First-principles data

compound	symmetry	case	functional	remark	result
tetragonal NbNOF6	P42cm	-	r2SCAN+rVV10	-	calculated VBM–CBM gap 3.67 eV
triclinic LiMn2O2(SO4)2	P1	-	HSE06	-	size of the largest magnetic moment inside any manganese atomic sphere 3.15 Bohr magnetons; size of the largest magnetic moment inside any oxygen atomic sphere 0.57 Bohr magnetons
orthorhombic ordered Cd0.2Zn0.8Se0.8Te0.2	Imm2	-	PBE0	-	calculated minimum direct energy gap 2.293 eV
monoclinic diindium pentatelluride	C2/m	free-standing 2D crystal, number of layers: 1	PET-OMAD-S+D3(BJ) (machine-learned potential)	-	cleavage energy E_cl 0.62 J/m²
GaAlAsP	R3m	-	r²SCAN	-	mass per unit volume 3.90 g/cc; E_hull (compound itself excluded from the hull) 32 meV/atom; E_coh 3.74 eV per atom
tetragonal BaMgSbF	P4/nmm	-	r2SCAN + SOC	-	valence-band spin splitting 0.00 meV; valence-band linear Rashba/Dresselhaus spin-splitting coefficient 0.00 eV Å; conduction-band spin splitting 0.00 meV; conduction-band spin-splitting coefficient α 0.00 eV Å
BaZn2Si2O7	Cmcm	-	r²SCAN	-	mean onsite force constant of the barium atoms 91 N/m; mean onsite force constant of the zinc atoms 183 N/m; mean onsite force constant of the silicon atoms 740 N/m; mean onsite force constant of the oxygen atoms 301 N/m
BiIrO4	C2/c	(11-1) surface	r²SCAN	-	surface energy γ 1.02 J/m²
trigonal BaBiRuO6	P312	-	r²SCAN	without LO-TO splitting	highest optical phonon frequency at Γ 648 1/cm
RaFeIO6	P312	-	r²SCAN	-	Weiss constant θ -59 K
triclinic Ba4TiN4	P-1	Si_N defect, crystallographic site 2i, (x, y, z) = (0.08, 0.64, 0.14)	r2SCAN with HSE06 band edges	-	PL FWHM (300 K, hole capture, initial charge -1) 0.32 eV
ReTiMo2Te8	Pmm2	-	rVV10	-	lowest optical phonon frequency at Γ (imaginary shown as negative) 22.72 1/cm
triclinic AuPSeS	P1	-	r²SCAN	doubtful: it includes the strain energy of another functional's geometry	mixing enthalpy with respect to Cm AuPS2 and Cm AuPSe2 3.279 meV/atom
β-dimolybdenum nitride	-	uniaxially strained by +1.6% along [110]	LDA	-	density of states within about 0.2 eV of the Fermi energy 0.709 states/eV per atom
rhombohedral KCd4P3	R-3m	-	r2SCAN shifted to the HSE06 gap	-	zero-frequency electronic refractive index 3.22; ε_inf 10.4; index of refraction n for 589 nm light 4.07; birefringence in the long-wavelength limit 0.323; refractive-index anisotropy at 589 nm 0.115; E_onset (direct absorption, α = 1/μm) 0.69 eV
tetragonal ordered Mg0.5Hg0.5Te	P-4m2	-	r2SCAN+rVV10	-	E above hull 15 meV/atom; E_coh 2.47 eV per atom; mass per unit volume 5.86 g/cc; ΔE_f with SOC -0.584 eV per atom